Co2Pt6Zn4Si3 (Cmcm)
functional: DFT-PBE
unit-cell volume: 898.8 Å³
number of formula units Z: 4

W4Cu (I4/mmm)
functional: DFT-PBEsol
unit-cell volume (Z = 2): 149.2 Å³
volume per atom: 14.92 Å³